Computed values

1. Ta4NbB6 in Cmmm, orthorhombic: DFT (r2SCAN) elastic tensor component C11 590 GPa, elastic tensor component C12 137 GPa, elastic tensor component C13 189 GPa, elastic tensor component C22 610 GPa, elastic tensor component C23 170 GPa, elastic tensor component C33 519 GPa
2. Ba3CeFe2O8 in P-3m1, trigonal: r²SCAN+U shifted to the HSE06 gap static refractive index n(0) 1.98, high-frequency dielectric constant ε∞ 3.93, refractive index at 589 nm 2.04, Δn(λ → ∞) 0.129, optical birefringence at 589 nm 0.142, Abbe coefficient 22
3. Zr6VGa2 in P-62m, (10-10) surface, 6.5 Å film: DFT-PBEsol WF 3.67 eV
4. Ba2Cu6GaSi in R-3m, rhombohedral: DFT (r2SCAN) unscreened Drude plasma frequency ħω_p 3.32 eV, smallest eigenvalue of the unscreened plasma frequency tensor 2.47 eV, energy of the lowest-lying plasmon 11.16 eV, localized surface plasmon resonance quality factor −ε1/ε2 at 633 nm 0.45, solar absorptivity of the opaque material 41 %, luminous transmittance T_lum for a 10 nm thin film 36 %